DFT results

According to HSE, P on S's site next to Ta on Mo's site in 2H-MoS2 (P63/mmc) has a (0/−) CTL below the CBM of 1.28 eV, a (−/2−) CTL above the VBM of 0.57 eV and a (−/2−) CTL below the CBM of 0.86 eV. At the r²SCAN with HSE06 band edges level, the Cr_i defect in Cr2BiAgO8 (I-4) (remark: further charges may be stable; By its imaginary polar vibration the perfect crystal would distort at 0 K, and these numbers are for the undistorted form) shows a (6+/5+) CTL below the CBM of 2.47 eV, a (5+/2+) CTL above the VBM of 1.37 eV, a (5+/2+) CTL below the CBM of 1.17 eV and a (2+/+) CTL above the VBM of 1.73 eV. According to HSE, Cd vacancy in Cd4Te3Se (Pmm2) (site 1a at 0 0 0) (remark: further charges may be stable) has a (2+/0) CTL below the CBM of 1.15 eV, a (0/2−) CTL above the VBM of 0.64 eV and a (0/2−) CTL below the CBM of 0.76 eV. According to r²SCAN with HSE06 band edges, the O_i defect in ScBiO4 (Cmmm) has a (2+/+) CTL below the CBM of 1.68 eV, a (+/0) CTL above the VBM of 0.93 eV and a (+/0) CTL below the CBM of 0.82 eV. At the r²SCAN with HSE06 band edges level, the C_N defect in Al17O21N3 (P1) (Wyckoff site 1a, x = 0.48, y = 0.24, z = 0.51) shows a (3+/2+) CTL below the CBM of 5.79 eV, a (2+/+) CTL above the VBM of 1.24 eV, a (2+/+) CTL below the CBM of 4.63 eV, a (+/0) CTL above the VBM of 1.42 eV and a (+/0) CTL below the CBM of 4.45 eV.